First-principles data

When orthorhombic Al₃B₈W (#69) is calculated with r2SCAN meta-GGA, the formation energy per atom is -0.1 eV/atom.

We ran DFT (PBE) on TaIr (P4/mmm) and found that its formation energy per atom is -0.6 eV/atom.